Computed values

With r2SCAN+DMFT at 600 K with a fixed double counting, we obtain for Ba2Ru (#164) (double counting: fixed, bands: r2scan, kelvin: 600) a proportion of states on the magnetic ions at the poorer edge of the DMFT band gap, defined as 0 if the gap is absent or set by a broad band of 0.00 %.
Calculations on La4SiSbN (#63) with r2SCAN+rVV10 yield an electric field gradient V_zz at Si of -1.50 ×10²¹ V/m², a quadrupole asymmetry parameter for silicon of 0.62, an electric field gradient V_zz at Sb of 5.15 ×10²¹ V/m², a quadrupole asymmetry parameter for antimony of 0.48, a Sb quadrupolar coupling constant C_Q (absolute value) of 67.6 MHz and a highest ν_NQR(Sb) of 19.5 MHz.
With DFT (PBEsol), we obtain for WMoC (#164) a resistivity–mean free path product in the basal plane of 8.929 10⁻¹⁶ Ω m², a ρ_0 × λ (∥ c) of 9.039 10⁻¹⁶ Ω m², a ν_VRH of 0.280, a v_L (polycrystal) of 6.308 km s⁻¹, an isotropic aggregate V_S of 3.488 km s⁻¹ and a Debye temperature (elastic) of 501.0 K.
With HISS, we obtain for SrO2 (strontium dioxide) (#71) (on the lattice of CaO2) a lowest optical phonon frequency at Γ (imaginary shown as negative) of 262.2 cm^-1.
With r2SCAN+rVV10, we obtain for Ga16.9In13.6Zn11.9O57.6 glass (remark: a learned potential made the glass) a density ρ of 5.83 g cm⁻³.
Calculations on Sm2Ho3Si4 (P21/c) with r2SCAN, with independent particles yield a thin-film extinction coefficient (k) at λ = 365 nm of 2.08 and a n_film(365 nm) of 2.61.
With DFT (r2SCAN), we obtain for Sc4GaN2S (#187) an ε_2^inter(0.5 eV) of 16, an ε_2^inter(0.75 eV) of 16, an ε_2^inter(1 eV) of 14, an ε_2^inter(1.25 eV) of 20, an ε_2^inter(1.5 eV) of 10 and an ε_2^inter(2 eV) of 9.3.
Calculations on CoGeO3 (cobalt metagermanate) (#15) with r2SCAN+U yield a modulus of elasticity in shear of 59.5 GPa, a Young's modulus of elasticity of 156 GPa, a Poisson coefficient of 0.31, a density ρ of 5.38 g cm⁻³, a K of 130 GPa and a universal elastic anisotropy index of 0.48.
With hybrid DFT (HSE06), we obtain for Hg2CdS3 (#9) a theoretical minimum direct band gap of 0.95 eV and a theoretical SOC-corrected band gap of 0.94 eV.
Calculations on RbCdSbBr3Cl3 (#1) (+0.8% uniaxial strain along [100]) with DFT (PBEsol) yield a lowest optical phonon frequency at Γ (imaginary shown as negative) of 24.28 cm^-1, a ⟨ε_∞⟩ of 3.477 and a static refractive index n(0) averaged over directions of 1.865.
With r2SCAN+rVV10, we obtain for a self-trapped electron in NaBr·2H2O (P21/c) (remark: no self-trapped carrier was found) an energy gain of the trapped state over the delocalized state of 0.00 eV.
With DFT (r2SCAN), we obtain for TaSbO4 (#52) a per-atom electron population of the occupied Ta(5d) states of 2.3, a band center ε_5d − E_VBM of occupied Ta states of -4.06 eV, a per-atom electron population of the occupied Sb(5s) states of 1.6, a band center ε_5s − E_VBM of occupied Sb states of -5.87 eV, a per-atom electron population of the occupied Sb(5p) states of 1.4 and a band center ε_5p − E_VBM of occupied Sb states of -3.70 eV.
With r2SCAN with HSE06 band edges, we obtain for Al on Ti's site in Zn2TiO4 (P4322) (in the growth that favours it most) an E_f(q = +1, E_F = E_VBM) of 1.04 eV and an E_f(q = -1, E_F = E_VBM) of 2.45 eV.
Calculations on BaSr2Ca2Si2N6 (C2/c) with an estimate of Ce³⁺'s light (r2SCAN+U ΔSCF and a learned potential's force constants, scaled to measurement) yield an estimated photon energy of 5d → 4f emission from trivalent cerium of 0.91 eV.
Calculations on ZnGa2GeN4 (I-42m) (at 600 K) with DFT (r2SCAN) yield a median mean free path Λ of thermal energy carriers of 120 nm, a median group velocity of heat-carrying phonons of 4.2 km s⁻¹ and a median phonon lifetime (heat-carrying modes) of 26 ps.
With r2SCAN+rVV10 shifted to the HSE06 gap, we obtain for Cs2PoI4 (#139) a theoretical offset of the absorption onset above the band gap of 1.12 eV, a direct-transition absorption onset at α = 10 × 10⁴ cm⁻¹ of 3.45 eV, a direct absorption coefficient at 589 nm of 0.00 per μm and a photovoltaic efficiency limit of a 0.5 μm film from direct optical transitions of 6.5 %.